Simulation summary

compound, symmetry, system, functional, change of the net moment by a vacancy [μB]
BiTlS2, P63/mmc, neutral vacant Bi site, r2SCAN, 0.00
CoNa2TeO6, R3, neutral vacant O site, r2SCAN+U, 2
CuPt2Co, P4/mmm, neutral vacant Co site, r2SCAN, -2.05
GaAuO2, I-4m2, neutral vacant Ga site, r2SCAN, 0.00